| compound | space group | method | states at the Fermi level [per eV per atom] |
|---|---|---|---|
| AlBa4As4 | P42/nmc, #137 | r²SCAN+rVV10 | 0.90 |
| CuZn15 | P-6m2 | r2SCAN | 0.18 |
| Mo2Rh3Ir3 | Pm | r2SCAN | 0.68 |
| MoNbTi2 | F-43m, #216 | r2SCAN | 1.02 |
| Ni10HfSr | Pmmm, #47 | r2SCAN | 0.76 |
| Zn4CuBa | C2/m, #12 | r2SCAN | 0.45 |
| Cu4CaP3 | P4/mmm, #123 | r2SCAN | 0.27 |
| La3Ru2Si4 | C2/m | r2SCAN | 0.59 |
| Pd8TiMg2 | C2/m, #12 | r2SCAN | 0.53 |
| Ca4PtGe3 | Pmm2 | r2SCAN | 0.54 |
| IrY2Si | P21/m, #11 | r2SCAN | 0.61 |
| AuSrSb | P63/mmc, #194 | r²SCAN+rVV10 | 0.028 |